Simulation summary

Compound  Space group  Case  Functional  Remark  Result
K3AlAs2  P-1  Ba on K's site, site 2i at 0.46 0.42 0.31, in the growth that favours it most  r2SCAN+rVV10 with HSE06 band edges  -  ΔEf(q = +1) with the Fermi energy at the VBM -0.53 eV
mercury(II) hydroxide nitrate  P21/c, No. 14  Li_i, in equilibrium with the phases into which the crystal would decompose  r2SCAN+rVV10 with HSE06 band edges  further charges may be stable  ΔEf(q = +1) with the Fermi energy at the VBM -1.06 eV
sodium copper hydride (Na2CuH3)  Cmce, No. 64  Mg_Na, site 8f at 0 0.15 0.57, in equilibrium with the phases into which the crystal would decompose  r2SCAN with HSE06 band edges  -  ΔEf(q = +1) with the Fermi energy at the VBM -0.95 eV
BiSb3Te6  P21/m, No. 11  V_Sb, site 2e at 0.58 0.25 0.64, in the growth that favours it most  r2SCAN+rVV10 with HSE06 band edges  further charges may be stable  ΔEf(q = +1) with the Fermi energy at the VBM 0.84 eV; ΔEf(q = -1) with the Fermi energy at the VBM 0.95 eV; ΔEf(q = -3) with the Fermi energy at the VBM 1.02 eV
sodium gold antimonide (Na2AuSb)  Cmcm, No. 63  H_i, in the growth that favours it most  r2SCAN+rVV10 with HSE06 band edges  further charges may be stable  ΔEf(q = +1) with the Fermi energy at the VBM 1.18 eV; ΔEf(q = 0) with the Fermi energy at the VBM 1.79 eV; ΔEf(q = -1) with the Fermi energy at the VBM 2.40 eV
barium gallium aluminum telluride (BaGaAlTe4)  P4/nbm, No. 125  V_Ga, in the growth that favours it most  r2SCAN+rVV10 with HSE06 band edges  further charges may be stable  ΔEf(q = +2) with the Fermi energy at the VBM 1.07 eV; ΔEf(q = +1) with the Fermi energy at the VBM 1.40 eV; ΔEf(q = -1) with the Fermi energy at the VBM 2.88 eV; ΔEf(q = -2) with the Fermi energy at the VBM 4.11 eV; ΔEf(q = -3) with the Fermi energy at the VBM 5.80 eV
A-type Y2O3  P-3m1  interstitial Li, in the growth that favours it most  r2SCAN with HSE06 band edges  further charges may be stable  ΔEf(q = +1) with the Fermi energy at the VBM -2.75 eV
Al2(CN2)3  R-3c, No. 167  N_Al, in equilibrium with the phases into which the crystal would decompose  r2SCAN with HSE06 band edges  -  ΔEf(q = +2) with the Fermi energy at the VBM 6.57 eV; ΔEf(q = 0) with the Fermi energy at the VBM 7.00 eV; ΔEf(q = -1) with the Fermi energy at the VBM 9.02 eV
normal spinel magnesium indium sulfide  -  Co_Mg, in the growth that favours it most  r2SCAN with HSE06 band edges  -  ΔEf(q = +3) with the Fermi energy at the VBM -0.78 eV; ΔEf(q = +2) with the Fermi energy at the VBM -0.88 eV; ΔEf(q = +1) with the Fermi energy at the VBM -0.48 eV; ΔEf(q = 0) with the Fermi energy at the VBM 0.14 eV; ΔEf(q = -1) with the Fermi energy at the VBM 2.57 eV
Cu2CdGeTe2S2  C2, No. 5  H_i, in the growth that favours it most  r2SCAN with HSE06 band edges  -  ΔEf(q = +1) with the Fermi energy at the VBM 1.01 eV; ΔEf(q = 0) with the Fermi energy at the VBM 1.92 eV; ΔEf(q = -1) with the Fermi energy at the VBM 2.99 eV
Pt2SnS6  C2/m  Pt on Sn's site, in the growth that favours it most  r2SCAN+rVV10 with HSE06 band edges  -  ΔEf(q = 0) with the Fermi energy at the VBM 0.06 eV
BaCaMgSbP  Cmc21, No. 36  C_P, in the growth that favours it most  r2SCAN+rVV10 with HSE06 band edges  -  ΔEf(q = 0) with the Fermi energy at the VBM 2.30 eV; ΔEf(q = -1) with the Fermi energy at the VBM 2.90 eV
PtS2  R-3m  Pt vacancy, in the growth that favours it most  r2SCAN+rVV10 with HSE06 band edges  -  ΔEf(q = -4) with the Fermi energy at the VBM 11.27 eV
calcium bismuth oxide (CaBi2O4)  C2/m, No. 12  F_O, site 4i at 0.37 0 0.04, in the growth that favours it most  r2SCAN with HSE06 band edges  further charges may be stable  ΔEf(q = +1) with the Fermi energy at the VBM -1.63 eV; ΔEf(q = -1) with the Fermi energy at the VBM 4.29 eV
β-strontium cyanamide  R-3m, No. 166  Ni_Sr, in the growth that favours it most  r2SCAN with HSE06 band edges  -  ΔEf(q = +2) with the Fermi energy at the VBM 3.19 eV; ΔEf(q = +1) with the Fermi energy at the VBM 3.11 eV; ΔEf(q = 0) with the Fermi energy at the VBM 3.70 eV; ΔEf(q = -1) with the Fermi energy at the VBM 6.53 eV; ΔEf(q = -2) with the Fermi energy at the VBM 10.13 eV; ΔEf(q = -3) with the Fermi energy at the VBM 15.20 eV
Cu2HgSiTeS3  Cm  Hg vacancy, in the growth that favours it most  r2SCAN with HSE06 band edges  further charges may be stable  ΔEf(q = -2) with the Fermi energy at the VBM 1.72 eV
Ba3Ca2Si2N6  C2/c, No. 15  Ba_Ca, in the growth that favours it most  r2SCAN with HSE06 band edges  -  ΔEf(q = -1) with the Fermi energy at the VBM 3.15 eV; ΔEf(q = -2) with the Fermi energy at the VBM 6.39 eV
CaF2  Pnma  interstitial H, in the growth that favours it most  r2SCAN with HSE06 band edges  -  ΔEf(q = +1) with the Fermi energy at the VBM -3.04 eV; ΔEf(q = 0) with the Fermi energy at the VBM 4.03 eV; ΔEf(q = -1) with the Fermi energy at the VBM 9.69 eV